Simulation summary

r2SCAN with HSE06 band edges gives Sn incorporated on the Bi sublattice (Sn_Bi) in monoclinic bismuth scandate (at the allowed chemical potentials that minimize its formation energy) a formation energy with Fermi level in mid gap of 1.30 eV.

r2SCAN with HSE06 band edges predicts that N incorporated on the P sublattice (N_P) in yttrium pentaphosphide (YP5) [P21/m, #11] (Wyckoff position 2e (0.28, 0.25, 0.89), at the chemical potential limit most favorable to the defect) has a formation energy with Fermi level in mid gap of 1.58 eV.

r2SCAN+rVV10 with HSE06 band edges predicts that Ga incorporated on the Sn sublattice (Ga_Sn) in 2H-tin disulfide (at the allowed chemical potentials that minimize its formation energy) has a formation energy with Fermi level in mid gap of 1.05 eV.

r2SCAN with HSE06 band edges gives Si on Al's site in CaAl2O(BO3)2 [R-3c] (in the growth that favours it most) a formation energy with Fermi level in mid gap of -0.14 eV.